Computed values

According to LDA, monoclinic ordered Cd0.75Zn0.25S0.75Te0.25 [Pm] has a volume of the conventional unit cell (8 atoms) of 200.0 Å³.
At the PBEsol level, orthorhombic HfWO5 [Pmn2_1] shows a cell volume of 197.7 Å³ and a number of atoms in the cell of 14.
At the r2SCAN+rVV10 level, cubic Cs2NaYAt6 [Fm-3m] shows a cell volume V of 1924 Å³ and a number of formula units Z of 4.
According to r²SCAN, hexagonal Mn2GaN [P6_3/mmc] has a conventional cell volume of 95.84 Å³ and a number of formula units Z of 2.
According to PW91, Ti3W3Al2C4 [P-3m1] has a unit cell volume of 149.3 Å³, a number of atoms in the cell of 12 and a volume per atom of 12.44 Å³.
According to PBEsol, orthorhombic BaSi [Cmcm] has a cell volume (8 atoms) of 240.3 Å³.
At the PBEsol level, Hf2N2O [P2] shows a cell volume V of 245.0 Å³ and a number of formula units Z of 4.
According to PBEsol, tetragonal Mg4MnSTe4 [I-4] has a volume of the conventional unit cell (Z = 2) of 603.8 Å³.
According to PET-OMat-S+D3(BJ) (machine-learned potential), orthorhombic La3NbO7 [Cmcm] has a cell volume of 656.7 Å³ and a number of atoms in the cell of 44.
At the LDA level, MgZnSe2 [Pmc21] shows a cell volume (8 atoms) of 187.1 Å³.
According to r²SCAN, monoclinic La2Pd2Zn [C2/m] has a unit-cell volume of 229.0 Å³, a number of atoms in the cell of 10 and a volume per atom of 22.90 Å³.
According to r²SCAN, triclinic Li2GeO3 [P-1] has a cell volume V of 262.1 Å³, a number of atoms in the cell of 24 and a volume per atom of 10.92 Å³.
According to optB86b-vdW, tetragonal TlAgTe2 [I-4m2] has a unit cell volume of 232.7 Å³ and a number of formula units Z of 2.
At the optB88-vdW level, monoclinic Ga4SnSe7 [Pc] shows a volume of the conventional unit cell of 656.2 Å³ and a number of formula units Z of 2.
At the r²SCAN level, orthorhombic Ir2Rh [Immm] shows a unit-cell volume (Z = 2) of 84.61 Å³.
According to r²SCAN, Fe3Pd2 [I4/mmm] has a volume of the conventional unit cell (10 atoms) of 133.1 Å³ and a volume per atom of 13.31 Å³.